formula  space group  case  method  remark  V/N [A^3/atom]
tetragonal MnCo2Ni9  I4/mmm, #139  I4/mmm-ordered, unlike-pair fraction 67%  MEAM (force field)  -  11
orthorhombic In3VO7  Cmcm, #63  -  r2SCAN  -  12
tetragonal MgRh2NiC  P4/mmm, #123  under biaxial strain of -0.8% in the (110) plane  LDA  -  12
hexagonal SrBaNI  P63mc, #186  -  PET-OMAD-S (machine-learned potential)  -  28
tetragonal BeAl2Te4  I-4, #82  -  r2SCAN  -  29
tetragonal SrHfN2  P4/nmm, #129  -  optB88-vdW  -  17
Zn2CdTe3  Cmc21  -  r2SCAN+rVV10  -  30
MnFe7N2  I4/mmm  -  r2SCAN  not the ground state; doubtful: two programs disagree under PBEsol  11